We ran r²SCAN on amorphous W60Zr40 (remark: a learned potential made the glass; this method failed its lab check) and found that its κ_total(600 K) is 10.5 W/m-K.